Calculated properties

According to r2SCAN with spin–orbit coupling, RbAs₄F₁₃ in I4̄ has a r2SCAN gap with SOC of 5.91 eV.